With PBEsol+U, we obtain for cubic NaAu$_{3}$TiTe$_{4}$ [P$\bar{4}$3m, cubic] a Hill shear modulus of 3.95 GPa, a Young's modulus (Voigt–Reuss–Hill average) of 11.47 GPa, an elastic stiffness constant C$_{11}$ of 52.72 GPa and an elastic stiffness constant C$_{12}$ of 34.57 GPa. With SevenNet-0 (machine-learned potential), we obtain for orthorhombic Ca$_{2}$IrO$_{4}$ [Cmmm, orthorhombic] a Hill shear modulus of 40.62 GPa, a Young's modulus (Voigt–Reuss–Hill average) of 106.3 GPa, a Poisson's ratio (Voigt–Reuss–Hill average) of 0.309, an isotropic aggregate V$_{P}$ of 5.191 km/s, a transverse wave speed c$_{T}$ in a polycrystalline solid of 2.731 km/s and a θ$_{D}$ from elastic constants of 371.6 K. With MACE-MPA-0 (machine-learned potential), we obtain for orthorhombic NiCuAl [Imma, orthorhombic] a Hill shear modulus of 62.05 GPa, a Young's modulus (Voigt–Reuss–Hill average) of 159.2 GPa, a Poisson's ratio (Voigt–Reuss–Hill average) of 0.283, an isotropic aggregate V$_{P}$ of 5.642 km/s, a transverse wave speed c$_{T}$ in a polycrystalline solid of 3.103 km/s and a θ$_{D}$ from elastic constants of 440.0 K. With PET-MAD-S 1.6 (machine-learned potential), we obtain for tetragonal LaAgBiF [P4/nmm, tetragonal] a Hill shear modulus of 27.79 GPa, a Young's modulus (Voigt–Reuss–Hill average) of 73.55 GPa, an elastic stiffness constant C$_{11}$ of 122.6 GPa, an elastic stiffness constant C$_{12}$ of 53.41 GPa, an elastic stiffness constant C$_{13}$ of 59.44 GPa and an elastic stiffness constant C$_{33}$ of 67.67 GPa. Calculations on tetragonal Ru$_{2}$RhCo$_{4}$Ni [P4/mmm, tetragonal] with MACE-MPA-0 (machine-learned potential) yield a Hill shear modulus of 127.6 GPa, a Young's modulus (Voigt–Reuss–Hill average) of 322.1 GPa, an elastic stiffness constant C$_{11}$ of 355.2 GPa, an elastic stiffness constant C$_{12}$ of 148.8 GPa, an elastic stiffness constant C$_{13}$ of 170.6 GPa and an elastic stiffness constant C$_{33}$ of 341.0 GPa. Calculations on TiBaN2 [No. 129] with PET-OMAD-S (machine-learned potential) yield a Hill shear modulus of 48.67 GPa, a Young's modulus (Voigt–Reuss–Hill average) of 126.7 GPa, an elastic stiffness constant C$_{11}$ of 173.9 GPa, an elastic stiffness constant C$_{12}$ of 135.3 GPa, an elastic stiffness constant C$_{13}$ of 63.91 GPa and an elastic stiffness constant C$_{33}$ of 128.9 GPa. Calculations on trigonal InGa$_{5}$Sb$_{6}$ [P3m1, trigonal] with MACE-MPA-0+D3(BJ) (machine-learned potential) yield a Hill shear modulus of 24.46 GPa, a Young's modulus (Voigt–Reuss–Hill average) of 63.55 GPa, an elastic stiffness constant C$_{11}$ of 85.35 GPa, an elastic stiffness constant C$_{12}$ of 39.85 GPa, an elastic stiffness constant C$_{13}$ of 28.99 GPa and an elastic stiffness constant C$_{33}$ of 108.8 GPa. Calculations on AgGa3As2Se2 [P-4m2] with DFT-LDA yield a Hill shear modulus of 28.40 GPa, a Young's modulus (Voigt–Reuss–Hill average) of 75.21 GPa, an elastic stiffness constant C$_{11}$ of 116.8 GPa, an elastic stiffness constant C$_{12}$ of 36.42 GPa, an elastic stiffness constant C$_{13}$ of 58.19 GPa and an elastic stiffness constant C$_{33}$ of 102.5 GPa. With DFT (r2SCAN), we obtain for MgSnSb2 [I-42d] a Hill shear modulus of 18.55 GPa, a Young's modulus (Voigt–Reuss–Hill average) of 48.34 GPa, an elastic stiffness constant C$_{11}$ of 57.05 GPa, an elastic stiffness constant C$_{12}$ of 32.45 GPa and an elastic stiffness constant C$_{13}$ of 32.92 GPa. With DFT (r2SCAN), we obtain for Ca2WSeO8 [I-4] a Hill shear modulus of 41.99 GPa, a Young's modulus (Voigt–Reuss–Hill average) of 108.9 GPa, a highest Gamma-point phonon wavenumber of the calculated cell of 928.6 cm⁻¹, a formation energy referenced to the I41/a phases of CaWO$_{4}$ and CaSeO$_{4}$ of -1.708 meV/atom, a Poisson's ratio (Voigt–Reuss–Hill average) of 0.296 and an isotropic aggregate V$_{P}$ of 5.337 km/s. Calculations on orthorhombic Hf$_{2}$Ni$_{3}$ [Cmce, orthorhombic] with PET-OMat-S (machine-learned potential) yield a Hill shear modulus of 45.36 GPa, a Young's modulus (Voigt–Reuss–Hill average) of 124.4 GPa, a highest Gamma-point phonon wavenumber of the calculated cell of 356.2 cm⁻¹, a Poisson's ratio (Voigt–Reuss–Hill average) of 0.372, an isotropic aggregate V$_{P}$ of 4.343 km/s and a transverse wave speed c$_{T}$ in a polycrystalline solid of 1.962 km/s. Calculations on rhombohedral HgGa$_{4}$P$_{4}$Te [R3m, rhombohedral] with PET-MAD-S 1.6 (machine-learned potential) yield a Hill shear modulus of 32.66 GPa, a Young's modulus (Voigt–Reuss–Hill average) of 84.57 GPa, an elastic stiffness constant C$_{11}$ of 120.5 GPa, an elastic stiffness constant C$_{12}$ of 40.82 GPa, an elastic stiffness constant C$_{13}$ of 36.31 GPa and an elastic stiffness constant C$_{33}$ of 152.8 GPa. With hybrid DFT (HSE06), we obtain for CsSnGaF6 [P1] a Hill shear modulus of 9.38 GPa, a Young's modulus (Voigt–Reuss–Hill average) of 23.79 GPa, a Poisson's ratio (Voigt–Reuss–Hill average) of 0.269, an isotropic aggregate V$_{P}$ of 2.666 km/s, a transverse wave speed c$_{T}$ in a polycrystalline solid of 1.499 km/s and a θ$_{D}$ from elastic constants of 185.3 K. With PET-MAD-S 1.6 (machine-learned potential), we obtain for SrLaPd2P2 [P-3m1] a Hill shear modulus of 36.35 GPa, a Young's modulus (Voigt–Reuss–Hill average) of 93.85 GPa, an elastic stiffness constant C$_{11}$ of 138.7 GPa, an elastic stiffness constant C$_{12}$ of 63.40 GPa, an elastic stiffness constant C$_{13}$ of 44.21 GPa and an elastic stiffness constant C$_{33}$ of 104.6 GPa. With r2SCAN+rVV10, we obtain for TiSnPt2S8 [P2/m] a Hill shear modulus of 27.50 GPa, a Young's modulus (Voigt–Reuss–Hill average) of 68.13 GPa and a Poisson's ratio (Voigt–Reuss–Hill average) of 0.239. Calculations on tetragonal CuCd$_{2}$AlTe$_{4}$ [I$\bar{4}$2m, tetragonal] with PET-MAD-S 1.6 (machine-learned potential) yield a Hill shear modulus of 17.39 GPa, a Young's modulus (Voigt–Reuss–Hill average) of 46.20 GPa, an elastic stiffness constant C$_{11}$ of 58.18 GPa, an elastic stiffness constant C$_{12}$ of 36.53 GPa, an elastic stiffness constant C$_{13}$ of 38.45 GPa and an elastic stiffness constant C$_{33}$ of 60.11 GPa.